Q: What does a thermal average over PBEsol's bands (fitted to HSE06's) give for chalcopyrite MgGeAs2 (carriers: electrons)?
A: The electron conductivity effective mass (HSE06) is 0.116 m0.

Task: estimate the a thermal average over PBEsol's bands (fitted to HSE06's, with spin-orbit coupling) result for 2H-MoSe2 (carriers: electrons).
Answer: electron conductivity effective mass (HSE06) 0.674 m0